Calculations on trigonal SnGeSi4 (space group P3m1) (-0.8% uniaxial strain along [0001]) with PBEsol yield a lowest optical-branch frequency at the BZ center (negative for an imaginary mode) of 38.45 cm-1.
Calculations on hexagonal Ti4Cd3 (space group P6/mmm) with SevenNet-0 (machine-learned potential) yield a lowest optical-branch frequency at the BZ center (negative for an imaginary mode) of 72.73 cm-1.
With PET-OMAD-S (machine-learned potential), we obtain for trigonal Ga3PBi2 (space group P3m1) a lowest optical-branch frequency at the BZ center (negative for an imaginary mode) of 26.20 cm-1.
With LDA, we obtain for La3YO (space group Pm-3m) a lowest optical-branch frequency at the BZ center (negative for an imaginary mode) of 92.01 cm-1.
Calculations on rhombohedral PbSnSeTe (space group R-3m) with PBEsol (remark: doubtful: differences from other cells or methods may come from unequal k-meshes, smearings or other settings) yield a lowest optical-branch frequency at the BZ center (negative for an imaginary mode) of 34.60 cm-1.
Calculations on tetragonal LaNiPdAs2 (space group I-4m2) (+0.5% biaxial strain in the (110) plane) with r2SCAN yield a lowest optical-branch frequency at the BZ center (negative for an imaginary mode) of -33.15 cm-1.
Calculations on tetragonal MoCu3Al2 (space group P4/mmm) with r2SCAN yield a lowest optical-branch frequency at the BZ center (negative for an imaginary mode) of 115.1 cm-1.
Calculations on CO2 (space group Pa-3) with LDA yield a lowest optical-branch frequency at the BZ center (negative for an imaginary mode) of 80.43 cm-1.